First-principles data

We ran DFT-r2SCAN on RbPuAs2O8 in P-1 and found that its shortest As–O bond length is 1.63 angstrom, its shortest Pu–O bond length is 2.11 angstrom and its shortest Rb–O bond length is 3.01 angstrom. When Tl4AtBr3 in Cmmm is calculated with r2SCAN+rVV10, the shortest Tl–Br bond length is 3.26 angstrom and the shortest Tl–At bond length is 3.46 angstrom. When SrNiIn6 in P4/mmm is calculated with DFT-r2SCAN, the shortest Ni–In bond length is 2.73 angstrom, the shortest In–In distance is 2.77 angstrom and the shortest Sr–In bond length is 3.54 angstrom. We ran DFT-r2SCAN on AgPtBa in P-6m2 and found that its shortest Pt–Ag bond length is 2.69 angstrom and its shortest Ba–Pt bond length is 3.46 angstrom. We ran DFT-r2SCAN on Ca2HfO4 in Pbam and found that its shortest Hf–O bond length is 2.06 angstrom and its shortest Ca–O bond length is 2.35 angstrom. We ran DFT-r2SCAN on GaPtSc2 in P4/mmm and found that its shortest Sc–Pt bond length is 2.84 angstrom and its shortest Sc–Ga bond length is 2.90 angstrom. We ran DFT-r2SCAN on Ta3Ge2 in P4/mbm and found that its shortest Ge–Ge distance is 2.59 angstrom and its shortest Ta–Ge bond length is 2.62 angstrom. When Mg3Rh2Ga4 in C2/m is calculated with DFT-r2SCAN, the shortest Rh–Ga bond length is 2.56 angstrom, the shortest Mg–Rh bond length is 2.64 angstrom and the shortest Mg–Ga bond length is 2.75 angstrom. We ran r2SCAN+rVV10 on Au6KCs3S5 in P31m and found that its shortest Au–S bond length is 2.31 angstrom, its shortest K–S bond length is 3.27 angstrom and its shortest Cs–S bond length is 3.48 angstrom. When CoRuF6 in P1 is calculated with r2SCAN+U, the shortest Ru–F bond length is 1.90 angstrom and the shortest Co–F bond length is 2.01 angstrom. When InAg2 in C2/c is calculated with DFT-r2SCAN, the shortest Ag–Ag distance is 2.93 angstrom and the shortest Ag–In bond length is 2.93 angstrom. We ran DFT-r2SCAN on In2PdNa3O6 in C2/m and found that its shortest Pd–O bond length is 2.04 angstrom, its shortest In–O bond length is 2.17 angstrom and its shortest Na–O bond length is 2.37 angstrom.